DFT results

- Ta$_3$W(PO$_4$)$_6$ (space group R3): r2SCAN+U number of 5d electrons per tantalum atom in filled states 2.3, centroid of the occupied Ta 5d PDOS (E$_{VBM}$ = 0) -7.25 eV, number of 5d electrons per tungsten atom in filled states 3.9, centroid of the occupied W 5d PDOS (E$_{VBM}$ = 0) -2.53 eV, number of 3p electrons per phosphorus atom in filled states 1.0, centroid of the occupied P 3p PDOS (E$_{VBM}$ = 0) -7.76 eV
- W$_2$IrPt (space group P4/mmm): PET-OMAD-S (machine-learned potential) V/N 14.9 A^3/atom
- Al$_4$NAs$_2$P (space group I$\bar{4}$): GW (G₀W₀@HSE06) calculated band gap 1.97 eV
- MgHg3Se4 (space group P-43m): r2SCAN+rVV10 shear modulus of elasticity 13.4 GPa, E 37.0 GPa, Poisson ratio (ν) 0.38, D$_{calc}$ 6.93 g/cm³, K 52.3 GPa, A$_U$ 1.4
- MgPtTeO$_6$ (space group P4$_2$nm): DFT-r2SCAN first-order pressure coefficient of the electronic gap 31.5 meV/GPa, calculated band gap volume deformation potential -6.22 eV, calculated slope of the minimum direct gap vs. ln(V/V$_0$) -6.22 eV, K 197 GPa
- (112) Mg$_2$SnSiN$_4$ surface (space group I$\bar{4}$2m): DFT-r2SCAN (remark: may be polar) surface formation energy 2.56 J m-2
- Ca$_2$AuO$_2$I (space group R$\bar{3}$m): DFT-PBEsol directionally averaged hole effective mass (harmonic mean) 0.536 mₑ, shear modulus (VRH average) 23.05 GPa, E$_{VRH}$ 61.10 GPa, elastic stiffness constant C$_{11}$ 98.33 GPa, elastic stiffness constant C$_{12}$ 46.22 GPa
- YInSe$_2$ (space group R$\bar{3}$m), valence-band holes: r2SCAN + spin-orbit coupling (remark: The undoped crystal's own electrons and holes change the coefficient by 10 μV/K or more up to 10¹⁸ per cm³ at 900 K, and the second set's often at heavier doping and lower temperature too. Those values hang on the gap, and on giving electrons and holes the same relaxation time. r2SCAN usually makes a gap too narrow. HSE06 gives these bands a gap of 1.15 eV) maximum power factor per unit relaxation time (PF/τ) at room temperature 2.3 ×10¹⁰ W/(m K² s), maximum power factor per unit relaxation time (PF/τ) at 600 K 6.2 ×10¹⁰ W/(m K² s), maximum power factor per unit relaxation time (PF/τ) at 900 K 11 ×10¹⁰ W/(m K² s)